First-principles data

| compound | symmetry | method | result |
|---|---|---|---|
| L11 AgPd | R3̄m, No. 166 | DFT-r2SCAN | unit cell volume (hexagonal axes) 95.70 Å³; number of formula units Z 3; volume per atom 15.95 Å³ |
| Ag₃ClI₂ | Imm2, No. 44 | MACE-MPA-0 (machine-learned potential) | unit cell volume 403.7 Å³; number of atoms in the cell 12 |